S2I (#50) by r²SCAN+D4 => total magnetic moment 0.00 μB/formula unit
CuGaGeTe4 (I-4) by r²SCAN+rVV10 => magnetic moment 0.00 μB/formula unit
EuHfS3 (#62) by r²SCAN (remark: other calculations of this phase find no net moment) => net magnetisation per formula unit 6.97 μ_B
Sr2CrRuO6 (P4/mcc) by r²SCAN+U => total magnetic moment per formula unit 0.00 μB
HfMn3Fe3Ge6 (#3) by PBEsol (remark: another spin order may be lower) => total magnetic moment 9.64 μB per formula unit
AgNbO3 (R3c) by HSE06 => total magnetic moment 0.00 μB per formula unit
IrV2O6 (#136) by r²SCAN => net moment per formula unit 1.00 μB
Sc3TiN4 (#221) by r²SCAN => magnetic moment per formula unit 0.00 μB